DFT results

With PET-OMat-S (machine-learned potential), we obtain for orthorhombic Ba₂Sr₂MoRuO₈ [Amm2, no. 38] a unit cell volume of 422.5 Å³ and a number of atoms in the cell of 28.

Calculations on Ru2Al3 [I4/mmm] with revTPSS yield a volume of the unit cell of 135.1 Å³, a number of formula units Z of 2 and a volume per atom of 13.51 Å³.

With MACE-MPA-0 (machine-learned potential), we obtain for hexagonal Pd₄Bi₃Sb [P6̄m2, no. 187] a conventional cell volume (Z = 1) of 181.5 Å³.

Calculations on Hf6CoZn5 [Immm] with r2SCAN meta-GGA yield a conventional cell volume of 417.8 Å³ and a number of atoms in the cell of 24.

With r2SCAN+rVV10, we obtain for zinc-blende silver monoiodide a unit cell volume of 276.9 Å³ and a number of atoms in the cell of 8.

With optB88-vdW, we obtain for tetragonal LiCuSc₂S₄ [I4̄2m, no. 121] a conventional cell volume of 350.2 Å³ and a number of formula units Z of 2.

Calculations on tetragonal Ta₄Nb₄Ni₃Pd [I4mm, no. 107] with r2SCAN meta-GGA yield a conventional cell volume of 380.3 Å³ and a number of atoms in the cell of 24.

With GGA-PBEsol, we obtain for BaMgAl2 [C2/m] a volume of the unit cell (Z = 2) of 229.8 Å³.

With GGA-PBEsol, we obtain for Cs5AuP2 [R-3m] a cell volume V (hexagonal axes) of 871.5 Å³, a number of atoms in the cell of 24 and a volume per atom of 36.31 Å³.

Calculations on vacancy-ordered double perovskite cesium hexabromotellurate(IV) with MS2 yield a conventional cell volume of 1364 Å³, a number of atoms in the cell of 36 and a volume per atom of 37.90 Å³.

Calculations on monoclinic Ge₆SiC₅ [Cm, no. 8] with GGA-PBEsol yield a volume of the unit cell (24 atoms) of 317.1 Å³.

Calculations on orthorhombic Rh₃CuAl₄ [Pmmm, no. 47] with r2SCAN meta-GGA yield a cell volume (Z = 1) of 105.4 Å³.

With MACE-MPA-0 (machine-learned potential), we obtain for tetragonal BaSr₂Sn₃O₉ [P4/mmm, no. 123] a conventional cell volume of 212.0 Å³ and a number of formula units Z of 1.

Calculations on Co5GeSi4 [P4/m] with GGA-PBEsol yield a unit cell volume of 107.9 Å³ and a number of formula units Z of 1.

With HSE03, we obtain for Hf3Ga2 [P4/mbm] a cell volume V (10 atoms) of 194.0 Å³.

Calculations on tetragonal TaPd₂Ni [I4/mmm, no. 139] with PET-OMat-S (machine-learned potential) yield a unit cell volume of 116.2 Å³ and a number of formula units Z of 2.